According to hybrid DFT (HSE06), tetragonal RbMg4P2As [P4/mmm, No. 123] (+3.6% [100] uniaxial strain, lateral dimensions fixed) has a frequency of the lowest Γ-point optical mode (negative values denote imaginary frequencies) of 11.23 cm⁻¹.
According to DFT (r2SCAN), Cs2SnF6 [P-3m1] has a most intense Raman peak of 556 cm⁻¹, a strongest Raman peak area as % of total spectral area of 58, a Raman scattering efficiency of the most intense mode of 44 ×10⁻⁹ per cm per sr, a Raman efficiency summed over all modes of 76 ×10⁻⁹ per cm per sr and an average electronic dielectric constant of 2.20.
According to DFT (r2SCAN), triclinic Ba16AuZr3O24 (barium gold zirconium oxide) [P-1, No. 2] has a frequency shift per unit pressure of the highest Gamma-point phonon of 5.04 cm⁻¹ per GPa, a Grüneisen constant of the highest-wavenumber vibration at the Brillouin zone centre of 0.71, a pressure coefficient of the highest-frequency Raman mode of 4.83 cm⁻¹ per GPa, a minimum Grüneisen parameter of zone-center modes above 50 cm⁻¹ of 0.59, a bulk modulus K under hydrostatic loading of 81 GPa and a frequency of the highest optical mode at q = 0 neglecting LO–TO splitting of 575 cm⁻¹.
At the DFT (r2SCAN) level, AuBe5-type UNi5 (under biaxial strain of +1.5% in the (111) plane) (remark: without LO-TO splitting) shows an ω_max(Γ) of 397 cm⁻¹.